Calculations on Tl6TaVS8 [P-43m] with r2SCAN+rVV10 yield a S 3p electron count per atom (filled states) of 4.5 and a S 3p-band center vs. VBM (occupied states) of -1.59 eV.

With r2SCAN+rVV10, we obtain for La6Ge3TeSe2 [C2/m] a La 5d contribution to N(EF) in states per eV per La atom of 0.10, a La 4f contribution to N(EF) in states per eV per La atom of 0.025, a Ge 4s contribution to N(EF) in states per eV per Ge atom of 0.00, a Ge 4p contribution to N(EF) in states per eV per Ge atom of 0.20, a Te 5s contribution to N(EF) in states per eV per Te atom of 0.00 and a Te 5p contribution to N(EF) in states per eV per Te atom of 0.045.

With r2SCAN meta-GGA, we obtain for TiV2C3 [C2/m] a density of 5.55 g/cm³, a decomposition energy (negative if stable) of 44 meV/atom, a cohesive energy (E_coh) of 6.83 eV/atom and a DOS(EF) of 0.46 per eV per atom.

Calculations on yttrium replacing aluminum in amorphous O0.6Al0.4 (site-averaged, EF at VBM, referenced to hcp Y and fcc Al) with r2SCAN meta-GGA (remark: the same calculation in HSE06 failed its lab check; a learned potential made the glass) yield a formation energy of the defect with charge +1 of 0.15 eV, a formation energy of the defect with charge 0 of 0.19 eV and a formation energy of the defect with charge -1 of 4.80 eV.

Calculations on the (021) facet of W5Mo [Cmmm] (top layer half a layer of Mo, then W) with r2SCAN meta-GGA yield an E_surf of 4.03 J/m^2.

Calculations on a monoclinic Y2Si2O7(110)/rhombohedral CaPtF6(10-11) stack with r2SCAN+rVV10 yield an ideal work of separation (W_sep) of 0.997 J/m^2, a shortest film–substrate distance of 2.25 Å and an interface dipole Δ of 0.524 eV.

With r2SCAN meta-GGA, we obtain for Tl2CuCl3F [Cmmm] a Cu spin moment magnitude (with SOC) of 0.63 μ_B.

Calculations on C13H17NO3 [P-1] with r2SCAN+rVV10 yield a modulus of elasticity in shear of 5.8 GPa, a modulus of elasticity of 15.0 GPa, a negative ratio of transverse to axial strain of 0.31, a density of 1.35 g/cm³, a bulk modulus B of 12.0 GPa and a universal anisotropy index A^U of 2.5.

With r2SCAN meta-GGA, we obtain for CeNiP2 [I-4m2] an absorption cross section per unit volume of a small sphere in water from 400 to 700 nm of 15 μm²/μm³ and an absorption cross section per unit volume of a small sphere in water from 700 to 1350 nm of 3.8 μm²/μm³.

Calculations on a tetragonal MoSi2(001)/tetragonal CdZnTe2(001) [zincblende (100)] stack with r2SCAN+rVV10 yield a shortest film–substrate distance of 2.61 Å and an interface dipole Δ of 0.21 eV.

With r2SCAN meta-GGA, we obtain for MoAl4C3 [P3m1] an average volume per atom of 12.1 Å3/atom.

With r2SCAN + spin-orbit coupling, we obtain for holes in KInTe2 [I4/mcm] (remark: The undoped crystal's own electrons and holes change the coefficient by 10 μV/K or more up to 10¹⁸ per cm³ at 900 K, and the second set's often at heavier doping and lower temperature too. Those values hang on the gap, and on giving electrons and holes the same relaxation time. r2SCAN usually makes a gap too narrow. HSE06 gives these bands a gap of 1.58 eV) a 300 K Seebeck coefficient when doped to 1e+18 carriers per cubic centimeter of 588 μV K⁻¹, a 300 K Seebeck coefficient when doped to 1e+19 carriers per cubic centimeter of 390 μV K⁻¹, a 300 K Seebeck coefficient when doped to 1e+20 carriers per cubic centimeter of 197 μV K⁻¹ and a 300 K Seebeck coefficient when doped to 1e+21 carriers per cubic centimeter of 55 μV K⁻¹.

Calculations on Ba6S5 [C2/m] with r2SCAN+rVV10 yield a C11 of 63.0 GPa, a C12 of 19.0 GPa, a C13 of 25.8 GPa, a C22 of 63.3 GPa, a C23 of 26.1 GPa and a C33 of 57.1 GPa.

Calculations on Lu2Sc2S4BrCl3 [Fmm2] with rVV10 yield a ΔEf of -2.20 eV/atom.

Calculations on Ni2PtGe [I4/mcm] with r2SCAN meta-GGA yield a N(EF) including spin-orbit coupling of 0.35 per eV per atom.

With r2SCAN meta-GGA, we obtain for selenium replacing phosphorus in HfZrAsP [P6_3mc] (1 out of 8) a N(E) within ~0.4 eV of EF of 0.280 states/eV per atom.